Computed values

* TbCsS2 (10-10) surface [P6_3/mmc, no. 194], against: GaAs: HSE06, as a correction to r2SCAN+rVV10 (remark: 4f levels left out) surface ionization energy I from DFT-HSE06 4.65 eV, surface electron affinity (EA) from the HSE06 hybrid functional 1.59 eV
* ZnAgF7 (0 0 1) surface [Imma, no. 74]: HSE06, as a correction to r2SCAN+rVV10 surface ionization energy I from DFT-HSE06 11.43 eV, EA (HSE06, most stable surface) 9.96 eV
* Li4TeO5 (0 0 1) surface [I4/m, no. 87]: HSE06, as a correction to r2SCAN surface ionization energy I from DFT-HSE06 7.11 eV, surface electron affinity (EA) from the HSE06 hybrid functional 2.49 eV
* CoAl2O4 [Fd-3m], (100) surface, atoms: relaxed in HSE06: HSE06, as a correction to r2SCAN+rVV10 surface ionization energy I from DFT-HSE06 5.80 eV, surface electron affinity (EA) from the HSE06 hybrid functional 0.71 eV
* GaCdSbS (0 1 0) surface [Pca2_1, no. 29], against: water: HSE06, as a correction to r2SCAN+rVV10 surface ionization energy I from DFT-HSE06 5.14 eV, surface electron affinity (EA) from the HSE06 hybrid functional 3.59 eV
* Re2Ta2CrO15 (0 0 1) surface [P-1, no. 2]: HSE06, as a correction to r2SCAN+rVV10 (remark: the crystal distorts in a learned potential) surface ionization energy I from DFT-HSE06 9.76 eV, surface electron affinity (EA) from the HSE06 hybrid functional 7.36 eV